Computed values

Task: estimate the HSE06 result for C4H7BrINTe2 (Cc) (-1% uniaxial strain along [001]).
Answer: longest distance from H to its first shell of neighbours 1.095 Å and mean transverse strain 0.128 %

Q: What does r²SCAN+rVV10 give for NbTaCS2 (P3m1)?
A: The exfoliation energy is 25.6 meV/Å², the exfoliation energy is 48 meV/atom, the layer states at Fermi level is 0.28 per eV per atom, the layer step in vacuum level is 0.21 eV and the layer thickness between outermost nuclei is 5.60 Å.